First-principles data

formula	symmetry	theory	result
hexagonal Ti4GeC2P	#187	DFT-PBEsol	unit cell volume (Z = 1) 101.2 Å³
beta-GaS	P63/mmc	PBE+D3(BJ)	cell volume (8 atoms) 172.6 Å³
trigonal SnMoS2Se2	#156	PBE+D3(BJ)	volume of the unit cell (6 atoms) 124.5 Å³
tetragonal Hf2CO	#129	hybrid DFT (HSE06)	unit cell volume (8 atoms) 96.51 Å³
B1 CaTe	-	MACE-MPA-0+D3(BJ) (machine-learned potential)	unit-cell volume (Z = 4) 248.9 Å³
trigonal Ti4NbSn3	#162	DFT (r2SCAN)	cell volume (Z = 2) 308.6 Å³
monoclinic NbTe2I2	#12	r2SCAN+rVV10	cell volume (20 atoms) 661.6 Å³
orthorhombic ordered K1.5Na0.5S	#72	DFT (r2SCAN)	volume of the unit cell (24 atoms) 742.6 Å³; volume per atom 30.94 Å³
tetragonal ScPt2Ag	#123	hybrid DFT (HSE06)	conventional cell volume (4 atoms) 65.25 Å³
tetragonal ZnGa2Se4	#111	DFT-PBEsol	conventional cell volume (7 atoms) 163.7 Å³
triclinic H2InBr5	#1	r2SCAN+D4	unit cell volume (Z = 1) 232.5 Å³
zinc-blende AlSb	-	DFT (r2SCAN)	volume of the conventional unit cell (8 atoms) 236.5 Å³; volume per atom 29.56 Å³
ω-WB2	-	PBE+D3	unit-cell volume (Z = 4) 108.4 Å³
cubic ordered W0.5Mo0.5	#227	DFT (r2SCAN)	volume of the unit cell 252.5 Å³; number of atoms in the cell 16
CsPbTlCl6	P312	hybrid DFT (HSE06)	unit cell volume (Z = 1) 346.5 Å³; volume per atom 38.50 Å³
Zr3TiNb2Ge4	Amm2	DFT (r2SCAN)	unit cell volume 359.1 Å³; number of formula units Z 2
monoclinic La3AsS	#11	PET-MAD-S 1.6 (machine-learned potential)	unit cell volume (Z = 2) 298.1 Å³; volume per atom 29.81 Å³
orthorhombic AgSe3I	#53	r2SCAN+rVV10	volume of the unit cell (Z = 4) 570.0 Å³
cubic Nd4NiGa12	#229	DFT-PBE	volume of the unit cell (Z = 2) 672.5 Å³
LuYTa2O8	P2	r2SCAN+rVV10	cell volume V (Z = 1) 143.2 Å³; volume per atom 11.94 Å³
orthorhombic In2GaAlAs4	#25	DFT-PBEsol	volume of the conventional unit cell 203.0 Å³; number of formula units Z 1
tetragonal NaLiH2	#123	DFT-PBE	volume of the unit cell 45.56 Å³; number of formula units Z 1; volume per atom 11.39 Å³
cubic ZrGe	#198	DFT (r2SCAN)	cell volume V (Z = 4) 157.2 Å³
V3CAs	Pnma	DFT (r2SCAN)	unit cell volume 240.8 Å³; number of atoms in the cell 20; volume per atom 12.04 Å³
tetragonal Ge7Se12Cl4	#81	r2SCAN+rVV10	unit-cell volume 629.7 Å³; number of atoms in the cell 23
rhombohedral In2Al5As4P3	#160	GFN1-xTB (tight binding)	volume of the unit cell (hexagonal axes, 42 atoms) 952.5 Å³; volume per atom 22.68 Å³
HfZr4N5	I4/mmm	DFT (r2SCAN)	volume of the unit cell (20 atoms) 239.0 Å³; volume per atom 11.95 Å³
M'-type DyTaO4	-	DFT (r2SCAN)	conventional cell volume 146.4 Å³; number of atoms in the cell 12; volume per atom 12.20 Å³
HfTi3Ta4Si4	Amm2	DFT-PBEsol	unit-cell volume 396.4 Å³; number of formula units Z 2; volume per atom 16.52 Å³
hexagonal RbLi2CuS2	#187	DFT-PBEsol	unit cell volume 116.9 Å³; number of atoms in the cell 6
orthorhombic CoB	#62	DFT-PBE	cell volume V (8 atoms) 61.92 Å³
SnZn4S3Se2	Imm2	DFT (LDA)	unit cell volume (20 atoms) 441.4 Å³; volume per atom 22.07 Å³